Computed values

crystal & symmetry & theory & average interband ε₂ between 800 and 2500 nm \\
\hline
orthorhombic MgCoGa$_4$ & Pmma, orthorhombic & r2SCAN & 29 \\